DFT results

Compound; Space group; Theory; Result
C15H17BrO3S; P-1; r2SCAN+rVV10; "electron density of states mass 4.8 m_e; effective density of conduction states at 300 K 2.6e+20 per cm³; distance to the next conduction band 0.22 eV; hole mass 6.9 m_e; hole density of states mass 8.4 m_e; effective density of valence states at 300 K 6.1e+20 per cm³"
CuPdSe; C2/m; r2SCAN; "mean Bader basin volume (Cu) 11.4 Å³; mean Bader basin volume (Pd) 17.1 Å³; mean Bader basin volume (Se) 20.4 Å³"
Mg6Au10Zn; P-31m; r2SCAN; "field gradient Vzz (Mg) 0.90 ×10²¹ V/m²; field gradient's asymmetry (Mg) 0.33; quadrupole coupling size (Mg) 4.31 MHz; highest NQR line (Mg) 1.27 MHz"
La6SbAs3S2; C2/m; r2SCAN+rVV10; "band centre from the Fermi level (filled shells, Sb 5p) -2.20 eV; electrons per atom (filled shells, As 4s) 1.5; band centre from the Fermi level (filled shells, As 4s) -10.45 eV; electrons per atom (filled shells, As 4p) 3.8; band centre from the Fermi level (filled shells, As 4p) -2.48 eV; electrons per atom (filled shells, S 3p) 4.6"
Cu13Cd2Sn3; I-4m2; r2SCAN, at 300 K with vibrations; volume at 300 K with vibrations by r2SCAN 14.48 Å³ per atom
Zn3MnS4; P3m1; r2SCAN; "mean on site force constant (Zn) 108 N/m; mean on site force constant (Mn) 121 N/m; mean on site force constant (S) 148 N/m"
IrNi5; C2/m; PBEsol+DMFT; "largest lasting moment of a d shell in the paramagnet 0.257 μB; largest instantaneous moment of a d shell 1.057 μB; mass enhancement of the quasiparticles 1.679"
Co3Si5Sb; P-3m1; r2SCAN; net magnetic moment 0.00 μB/atom